Simulation summary

InAl2N3 (space group Cmc21); r²SCAN; volume of the conventional unit cell: 284.4 Å³; number of atoms in the cell: 24
Ni2AgCuIn8 (space group No. 89); r²SCAN; conventional cell volume (Z = 1): 235.5 Å³
Cs5CuO2Te (space group P4/mmm); GGA-PBEsol; cell volume (Z = 1): 325.8 Å³
V4MoC4 (space group No. 87); GGA-PBEsol; cell volume V (18 atoms): 176.3 Å³